DFT (r2SCAN) run on Th₂Ta₆O₁₉ (space group #193) finished: mean Bader basin volume (Th) = 17.4 Å³, mean Bader basin volume (Ta) = 9.0 Å³, mean Bader basin volume (O) = 13.7 Å³
DFT-PBEsol run on La₃In₂Ga (space group #164) finished: calculated band gap = 0.00 eV
DFT (r2SCAN) run on LiYbGaF₆ (space group #163) finished: calculated band gap = 0.00 eV
DFT (r2SCAN) run on ilmenite-type zinc metagermanate finished: calculated band gap = 3.19 eV